First-principles data

In3O4 (space group Fd-3m); r2SCAN+rVV10; cell volume V (56 atoms) 787.7 Å³
aluminium arsenide (AlAs); PBE+D3; unit cell volume (8 atoms) 185.0 Å³
HfTiSi (space group P4/nmm); r2SCAN meta-GGA; volume of the unit cell (Z = 2) 102.6 Å³
Mg4STe3 (space group Amm2); r2SCAN+D3(BJ); volume of the conventional unit cell 480.9 Å³; number of formula units Z 2
CaAgP (space group P63/mmc); DFT-LDA; volume of the conventional unit cell 117.9 Å³; number of formula units Z 2
Mg3Hg4STe6 (space group R3m); r2SCAN meta-GGA; unit cell volume (hexagonal axes, 42 atoms) 1392 Å³
BaSi6N8O (space group Imm2); GGA-PBEsol; conventional cell volume 383.2 Å³; number of atoms in the cell 32; volume per atom 11.97 Å³
LaIrO3 (space group Pnma); r2SCANh; unit-cell volume (Z = 4) 252.8 Å³; volume per atom 12.64 Å³
CsCl-type InRh (space group Pm-3m); revTPSS; unit cell volume 32.56 Å³; number of formula units Z 1
SnSi2CGe2 (space group Imm2); PET-OMat-S (machine-learned potential); unit-cell volume (12 atoms) 234.5 Å³
NaSn (space group I213); r2SCAN meta-GGA; volume of the unit cell (16 atoms) 420.8 Å³
Zr3TiSn4O12 (space group R3m); HSE06 hybrid DFT; volume of the unit cell (hexagonal axes, 60 atoms) 846.0 Å³